We ran r2SCAN meta-GGA on CaMgZn in Amm2 and found that its formation energy E_f of the most favorable swap defect between two different elements is -0.10 eV.

When AlMnPt2 in I4/mmm, tetragonal (elements: metals) is calculated with r2SCAN meta-GGA, the formation energy E_f of the most favorable swap defect between two different elements is 0.10 eV.

When InRbTeSe in R3m, rhombohedral (elements: metals) is calculated with r2SCAN+rVV10, the formation energy E_f of the most favorable swap defect between two different elements is 2.28 eV.

We ran r2SCAN meta-GGA on Cu6HfSi2 in P4/mmm, tetragonal and found that its formation energy E_f of the most favorable swap defect between two different elements is 0.19 eV.

We ran r2SCAN+rVV10 on KTaTe2 in P63/mmc (elements: metals) and found that its formation energy E_f of the most favorable swap defect between two different elements is 4.88 eV.

We ran r2SCAN meta-GGA on YAsS in Pnma, orthorhombic (elements: metals) and found that its formation energy E_f of the most favorable swap defect between two different elements is 4.91 eV.